Calculated properties

MgPtSn2 (Cmcm)
functional: DFT-r2SCAN
shear modulus: 16.9 GPa
Young's modulus E: 47.6 GPa
Poisson's ratio: 0.41
mass density: 8.86 g/cm³
bulk modulus: 88.0 GPa
universal anisotropy index A^U: 8.9

monoclinic Zr2TiNiPd3As4 (Pm)
functional: DFT-r2SCAN
electronic DOS at the Fermi energy: 0.12 per eV per atom

Mg3PdPt (Cmcm)
functional: DFT-r2SCAN
R(450 nm): 52 %
R(550 nm): 66 %
R(633 nm): 74 %
R(650 nm): 75 %

tetragonal Rb3MgH5 (I4/mcm)
functional: DFT-r2SCAN
Rb root mean square displacement (1D RMSD) at 0 K: 0.058 angstrom
Mg root mean square displacement (1D RMSD) at 0 K: 0.070 angstrom
H root mean square displacement (1D RMSD) at 0 K: 0.183 angstrom

rhombohedral RbNa2UCl6 (R3)
functional: r2SCAN+U
mean atomic volume: 29.9 Å³ per atom

a-ZnO–Al2O3 (79.5 mol% ZnO, 20.5 mol% Al2O3)
functional: DFT-r2SCAN
remark: a learned potential made the glass
static dielectric constant: 10.855

monoclinic Cs3NpBr6 (P21/c)
functional: r2SCAN+U
energy above the convex hull: 20 meV atom⁻¹
mass density: 4.04 g/cm³

rhombohedral MgIn2SiO6 (R-3)
functional: DFT-PBEsol
lowest zone-center optical phonon frequency (negative if imaginary): 101.7 1/cm
average electronic part of the relative permittivity: 4.351
long-wavelength refractive index n∞ averaged over polarisation directions: 2.086
linear birefringence (e-ray index minus o-ray index): -0.056

monoclinic titanium(IV) hydrogen phosphate (P21/c)
functional: r2SCAN+rVV10
average Bader charge of Ti: 2.48 e
average Bader charge of H: 0.66 e
average Bader charge of P: 3.90 e
average Bader charge of O: -1.45 e

tetragonal La2AuGaAl6 (P4mm)
functional: DFT-r2SCAN
R(450 nm): 56 %
R(550 nm): 59 %
R(633 nm): 62 %
R(650 nm): 61 %

Pt2InS3 (P-3m1)
functional: PBEsol+SOC
DOS near EF (about ±0.4 eV): 0.310 states/eV per atom

monoclinic RhTeCl (C2/m)
functional: r2SCAN+rVV10
bandgap pressure coefficient αP: -74.3 meV/GPa
calculated V(dE_g/dV): 1.98 eV
calculated direct-gap volume deformation potential aV: 0.46 eV
bulk modulus: 26.7 GPa